DFT-r2SCAN gives ZrSn3O8 (P2/c) a magnetic moment of 0.00 μB/formula unit. DFT-r2SCAN gives La6CoIn2 (I4/mmm) a total magnetic moment of 0.00 μB/formula unit. r2SCAN+rVV10 predicts that Au2Bi (Fd-3m) has a net magnetic moment of 0.00 μB per formula unit. DFT-r2SCAN predicts that Cu2ZnAlSi3AsP8 (No. 81) has a magnetic moment of 0.00 μB per formula unit. rVV10 gives L21 ZrCo2Al (remark: other calculations of this phase find no net moment) a magnetic moment of 1.01 μB per formula unit. DFT-r2SCAN gives CrGeO4 (I41md) a total spin moment of 2.00 μB/formula unit. DFT-PBE predicts that RhCo (No. 166) (remark: another spin order may be lower) has a total magnetic moment of 1.85 μB/formula unit. r2SCAN+D4 predicts that IrPtB (No. 164) has a total magnetic moment per formula unit of 0.00 μB.